When BaMgOPo (space group P63mc) (+3% biaxial strain in the (0001) plane, other dimensions held) is calculated with PBEsol, the frequency of the lowest Γ-point optical mode (negative values denote imaginary frequencies) is 33.79 cm-1.

We ran MACE-MPA-0 (machine-learned potential) on Cd3ZnSeTe3 (space group Cm) and found that its frequency of the lowest Γ-point optical mode (negative values denote imaginary frequencies) is 29.23 cm-1.

When BaCu2Se2 (space group P-3m1) is calculated with PBEsol, the frequency of the lowest Γ-point optical mode (negative values denote imaginary frequencies) is 37.83 cm-1.

We ran r²SCAN on Nb5Al (space group Cmmm) and found that its frequency of the lowest Γ-point optical mode (negative values denote imaginary frequencies) is 109.8 cm-1.